At the OFR2 level, TiHf2N3 in P-3m1 shows a unit cell volume of 65.04 Å³ and a number of formula units Z of 1.